Simulation summary

BiGaTeO6 [P312], Bi on Ga's site, in the growth that favours it most by r2SCAN with HSE06 band edges (remark: further charges may be stable) => defect formation energy of the +2 charge state for EF at the valence band edge -0.45 eV, defect formation energy of the +1 charge state for EF at the valence band edge 0.97 eV, defect formation energy of the 0 charge state for EF at the valence band edge 1.97 eV
Mg6GeO8 [Fm-3m], Ge on Mg's site, in the growth that favours it most by r2SCAN with HSE06 band edges (remark: further charges may be stable) => defect formation energy of the +2 charge state for EF at the valence band edge -4.96 eV, defect formation energy of the +1 charge state for EF at the valence band edge -0.64 eV, defect formation energy of the 0 charge state for EF at the valence band edge 3.16 eV
Cu2CdGeTe2Se2 [C2, #5], N dopant on a Se site, Δμ at the growth limit of lowest defect ΔHf by r2SCAN+rVV10 with HSE06 band edges => defect formation energy of the 0 charge state for EF at the valence band edge 2.84 eV, defect formation energy of the -1 charge state for EF at the valence band edge 2.88 eV
AgScS2 [P-3m1], N on S's site, in the growth that favours it most by r2SCAN with HSE06 band edges => defect formation energy of the +1 charge state for EF at the valence band edge 3.51 eV, defect formation energy of the 0 charge state for EF at the valence band edge 3.35 eV, defect formation energy of the -1 charge state for EF at the valence band edge 3.36 eV